First-principles data

formula, space group, method, remark, result
Al3CrS6, R3, r²SCAN, -, vibrational contribution to the free energy at 50 K 50 meV per atom; vibrational contribution to the free energy at 100 K 49 meV per atom; vibrational contribution to the free energy at 200 K 39 meV per atom; vibrational contribution to the free energy at 298 K 20 meV per atom; vibrational contribution to the free energy at 600 K -76 meV per atom; vibrational contribution to the free energy at 1000 K -262 meV per atom
Na2AgPaTe4, P2/m, r2SCAN+rVV10 shifted to the HSE06 gap, -, calculated absorption onset relative to the band gap 0.14 eV; photon energy at which the direct absorption coefficient reaches 10 μm⁻¹ 1.39 eV; direct absorption coefficient at 589 nm 21 per μm; theoretical maximum power conversion efficiency of a 0.5 μm thick solar cell from direct absorption 26.5 %
CaAu2GeS4, I222, r2SCAN+rVV10, -, "rate of change of the band gap with pressure -194 meV/GPa; calculated volume deformation potential of the band gap a_V 5.59 eV; calculated direct band gap deformation potential ∂E_g,dir/∂ln V 4.48 eV; bulk modulus under hydrostatic loading 28.7 GPa"
Nb4Si3GeS4, I-42m, SCAN, doubtful: it includes the strain energy of another functional's geometry, formation energy from the elements -0.71 eV per atom
C4H12CuN10O2, P2_1/c, r2SCAN+rVV10 shifted to the HSE06 gap, -, n(0) 1.63; ε_∞ 2.66; n at 589 nm 1.65; Δn (long-wavelength limit) 0.108; 589 nm birefringence 0.111; Abbe value 54
I-42d ZnSnSb2(110) on Fm-3m PbSe(110), -, r2SCAN+rVV10, -, work of separation W_sep 0.88 J/m²; minimum atom–atom distance between film and substrate 2.54 Å
Zn2Pd8As, Immm, r²SCAN, -, ρλ figure of merit along the worst transport axis 19.2 ×10⁻¹⁶ Ω m²
hexagonal close-packed platinum, -, r²SCAN, -, absorption cross section per unit volume of a small sphere in water from 400 to 700 nm 13 μm²/μm³; absorption cross section per unit volume of a small sphere in water from 700 to 1350 nm 1.8 μm²/μm³
NiZr5Sb3, P6_3/mcm, PBEsol+DMFT at 600 K with a fixed double counting, -, relative DMFT spectral weight of the magnetic ions at the poorer gap edge (taken as 0 for no gap or a gap set by a wide band) 0.00 %
Mg2Ba2As3, C2/m, r2SCAN with spin–orbit coupling, "The undoped crystal's own electrons and holes change the coefficient by 10 μV/K or more up to 10¹⁸ per cm³ at 600 K and up to 10¹⁹ at 900 K, and the second set's often at heavier doping and lower temperature too. Those values hang on the gap, and on giving electrons and holes the same relaxation time. r2SCAN usually makes a gap too narrow", Seebeck coefficient along the maximum-conductivity direction at zero doping and T = 300 K -25 uV/K; Seebeck coefficient along the maximum-conductivity direction at zero doping and T = 600 K -21 uV/K; Seebeck coefficient along the maximum-conductivity direction at zero doping and T = 900 K -12 uV/K; intrinsic thermopower along the second most conductive direction at 300 K -354 uV/K; intrinsic thermopower along the second most conductive direction at 600 K -152 uV/K
Ba6NiPd2Au, R3, r²SCAN, -, intraband plasma frequency 2.06 eV; root-mean-square Fermi velocity 3.10 ×10⁵ m/s; ρ_0 × λ 39.8 ×10⁻¹⁶ Ω m²; smallest principal plasma frequency 1.90 eV; highest plasma frequency ω_p in any direction 2.34 eV; ρλ along the most favorable axis 33.2 ×10⁻¹⁶ Ω m²
TeOF2, P21, r2SCAN+rVV10, -, mean Te on-site force constant 433 N/m; mean O on-site force constant 264 N/m; mean F on-site force constant 106 N/m
Ti(0001)/CoSi(001), -, r2SCAN+rVV10, -, interfacial spacing d 1.89 Å
Hg2AgPO4, Pbam, r²SCAN, -, bulk modulus 70 GPa
Ga4InPt3Ca2, P-4m2, r²SCAN, -, elastic shear modulus 26.2 GPa; Young's modulus E 72.2 GPa; transverse contraction ratio 0.38; volumetric mass density 8.99 g/cm3; bulk modulus under hydrostatic loading 97.1 GPa; universal anisotropic index 0.23
Pb3Zr5Se, P6_3/mcm, r²SCAN, -, N(E_F) 0.35 per eV per atom